Calculated properties

hexagonal Al₅Nb₃O₁₂ (space group P6₃/mmc)
functional: r2SCAN+rVV10
calculated Kane energy of the transition across the least direct gap: 2.68 eV

CsKVBr6 (space group Cm)
functional: r2SCAN+U+rVV10
mean Bader basin volume (Cs): 35.0 Å³
mean Bader basin volume (K): 23.8 Å³
mean Bader basin volume (V): 9.3 Å³
mean Bader basin volume (Br): 35.6 Å³

AlGaN₂ (000-1) contacted by NiSi₂
functional: r²SCAN
interface energy: 1.06 J/m²

monoclinic RbAg₃S₂ (space group C2/m)
functional: r2SCAN with spin–orbit coupling
remark: The undoped crystal's own electrons and holes change the coefficient by 10 μV/K or more up to 10¹⁸ per cm³ at 600 K and up to 10¹⁹ at 900 K, and the second set's often at heavier doping and lower temperature too. Those values, of which some even have their sign reversed, hang on the gap, and on giving electrons and holes the same relaxation time. r2SCAN usually makes a gap too narrow. HSE06 gives these bands a gap of 1.15 eV
undoped Seebeck coefficient with scattering by density of states (300 K): -956 μV/K
undoped Seebeck coefficient with scattering by density of states (600 K): -482 μV/K
undoped Seebeck coefficient with scattering by density of states (900 K): -323 μV/K

diamond-cubic germanium
functional: PBEsol
elastic constant C33: 115 GPa
elastic constant C44: 59.9 GPa
elastic constant C66: 59.9 GPa
expt.: C44 = 67.3 GPa (single crystal, 298 K)

orthorhombic AgCuAuSn (space group Pmmm)
functional: LDA
density of states within about 0.2 eV of the Fermi level: 0.307 states/eV per atom

ZrNiSi (space group Pnma), (112) surface, no spin
functional: r²SCAN
work function: 4.10 eV

Rh7Ge (space group Fm-3m)
functional: r²SCAN
remark: metallic, and in good metals electrons carry most of the heat
bulk over shear modulus: 2.00
longitudinal sound speed: 6.05 km/s
transverse sound speed: 3.32 km/s
mean sound speed: 3.70 km/s
Debye temperature: 459 K
minimum lattice thermal conductivity: 1.2 W/(m K)